Computed values

r2SCAN and r2SCAN+rVV10 predicts that Sb2Te2Se in R3m has a maximum polar LO phonon wavenumber of 182 cm^-1.
r2SCAN predicts that scheelite-type ReKO4 has a maximum polar LO phonon wavenumber of 972 cm^-1.
r2SCAN gives CaC2 in Immm a maximum polar LO phonon wavenumber of 433 cm^-1.
r2SCAN and r2SCAN+rVV10 predicts that K3OCl in Pnma has a maximum polar LO phonon wavenumber of 350 cm^-1.
r2SCAN and r2SCAN+rVV10 predicts that MoSe2 in P-6m2 has a maximum polar LO phonon wavenumber of 355 cm^-1.
r2SCAN+U and HSE06 predicts that cubic NiRbF3 in Pm-3m has a maximum polar LO phonon wavenumber of 474 cm^-1.
r2SCAN and PBEsol+U gives HfMnSr2S5 in Cmc21 a maximum polar LO phonon wavenumber of 360 cm^-1.
r2SCAN gives Ag2La2O2SeS in P4mm a maximum polar LO phonon wavenumber of 531 cm^-1.
r2SCAN and r2SCAN+rVV10 gives BiCaSr2N in P4/mmm a maximum polar LO phonon wavenumber of 370 cm^-1.
r2SCAN predicts that Cd4MgO5 in I4/m has a maximum polar LO phonon wavenumber of 520 cm^-1.
r2SCAN gives ErAsTe in Pnma a maximum polar LO phonon wavenumber of 173 cm^-1.
r2SCAN+U and HSE06 predicts that MnCaF5 in C2/c has a maximum polar LO phonon wavenumber of 732 cm^-1.